Hg4Zn4Se7S [P1] by r2SCAN meta-GGA => ΔE_f -0.55 eV atom⁻¹
AgScSSe [R3m, #160] by r2SCAN meta-GGA => ΔE_f -1.37 eV atom⁻¹
Pt6PdCoSi4 [Pm, #6] by PET-OMat-S (machine-learned potential) => ΔE_f -0.59 eV atom⁻¹
GeSiB5 [C2/m, #12] by r2SCAN+rVV10 => ΔE_f 0.00 eV atom⁻¹